DFT results

compound & symmetry & system & theory & remark & result \\
\hline
hexagonal gallium nitride & - & As_{N}-P_{N} complex & HSE06 & shallow levels aren't counted & highest charge state in which the defect is stable 2 e; lowest stable charge state 0 e \\
rutile SnO2 & P42/mnm & N on O's site next to Nb on Sn's site & HSE06 & N_O–Nb_Sn(+6) may not be converged; the host may rearrange around N_O–Nb_Sn(+6); shallow levels aren't counted & highest charge state in which the defect is stable 6 e \\
monoclinic HfO2 & P21/c & N on O's site next to interstitial F & HSE06 & N_O–F_i(+4) can rearrange into a lower defect; the host may rearrange around N_O–F_i(+4); N_O–F_i can rearrange into a lower defect; shallow levels aren't counted & highest charge state in which the defect is stable 4 e \\
rutile titanium dioxide & - & Nb_{Ti}-v_{Ti} complex & HSE06 & sensitive to the host's soft mode; the host may rearrange around Nb_Ti–v_Ti(+1); shallow levels aren't counted & highest charge state in which the defect is stable 1 e \\
quartz-type germanium dioxide & - & v_{Ge}-v_{O} complex & HSE06 & v_Ge–v_O can rearrange into a lower defect; shallow levels aren't counted & highest charge state in which the defect is stable 1 e \\
Si₂N₂O (disilicon dinitride oxide) & Cmc2₁, orthorhombic & Al_{Si}-v_{O} complex & HSE06 & shallow levels aren't counted & highest charge state in which the defect is stable 1 e; lowest stable charge state -1 e \\